Simulation summary

Q: What does r2SCAN+rVV10 give for the 237Np Mössbauer spectrum of Rb2BiNpTe4 (P2/m)?
A: The isomer shift at Np nuclei (NpAl<sub>2</sub> standard) is 24 mm/s.